Compound & Space group & Theory & Remark & Result \\
\hline
VLiBr4 & P2_1/c & r2SCAN+U+rVV10 & - & magnetic moment per formula unit 2.00 μB \\
Ca2NI & P63/mmc & r²SCAN & - & total magnetization 0.00 μB per formula unit \\
Ca3Ti2O7 & Cmc21 & r2SCAN+rVV10 & - & M_tot per f.u. 0.00 Bohr magnetons \\
RbSc13Ti6S32 & P-1 & r2SCAN+rVV10 & - & magnetic moment 0.00 μB per formula unit \\
Sc2O2Te & I4/mmm & r2SCAN+rVV10 & - & net moment per formula unit 0.00 μB \\
FeCuRbF6 & C2/c & PBE+U & - & total spin moment 0.00 μB per formula unit \\
ThNa2F6 & P321 & HSE06 & - & net moment 0.00 μB/formula unit \\
PuAc6O12 & R-3 & r2SCAN+U & - & net moment per formula unit 2.00 μB \\
perovskite potassium cobalt fluoride & - & r2SCAN-L & in its own antiferromagnetic order & total spin moment per formula unit 0.00 μB \\
V5C3As2 & R-3m & PBE & - & net magnetic moment 0.00 μB per formula unit \\
strontium zinc niobate & P-3m1 & r²SCAN & - & magnetic moment per formula unit 0.00 μB \\
SnCo2U2 & P4/mbm & PBEsol+SOC & doubtful & total spin moment 0.60 μB/formula unit \\
FeCs2F6 & P-3m1 & HSE06 & another spin order may be lower & net magnetic moment 2.00 μB per formula unit \\
CsTi9N12 & C2/m & r2SCAN+rVV10 & - & net magnetic moment 0.00 μB per formula unit \\
Mg4VN4 & P-1 & r2SCAN+rVV10 & - & total magnetic moment 0.00 μB per formula unit \\
MnMg4Se2Te3 & Imm2 & r²SCAN & not the ground state & magnetic moment per formula unit 5.0 μB \\
ScLa3O6 & Ia-3 & HSE06 & - & magnetic moment 0.00 μB/formula unit \\
MnCaRbI5 & C2/c & r2SCAN+U+rVV10 & - & net moment per formula unit 0.00 μB \\
Zr2NiBaN4 & Cmcm & r²SCAN & - & net moment 0.00 μB/formula unit \\
AlNiCoTi & P4mm & PBE & another spin order may be lower & net magnetic moment 0.89 μB/formula unit \\
LiMgPdAl & F-43m & r²SCAN & - & total spin moment 0.00 μB per formula unit \\
SnRuCoMn & Pmmm & optB88-vdW & another spin order may be lower & magnetic moment 4.04 μB/formula unit \\
cubic barium ruthenate & - & PBEsol & - & net magnetic moment 1.12 μB per formula unit \\
TiMnFe2Sb2 & P-4m2 & PBE & - & magnetic moment 1.00 μB/formula unit \\
iron antimonate & I4_1md & HSE06 & - & net magnetic moment 0.00 μB/formula unit \\
AlCuTeS & Cc & r²SCAN & - & total magnetic moment 0.00 μB per formula unit \\
Al2ZnSiN4 & Pmc2_1 & r²SCAN & - & M_tot per f.u. 0.00 Bohr magnetons \\
Ag16TlB15Se32 & I-4 & r²SCAN & - & net moment 0.00 μB/formula unit \\
yttrium(III) telluride & P-3m1 & PBE & - & total magnetic moment 0.00 μB per formula unit \\
SnHgAs2 & I-42d & r2SCAN+rVV10 & - & magnetic moment 0.00 μB/formula unit \\
VLiNa2O4 & Fdd2 & r²SCAN & - & magnetic moment 0.00 μB/formula unit \\
Pb3MgI8 & R-3m & optB86b-vdW & - & total spin moment 0.00 μB/formula unit \\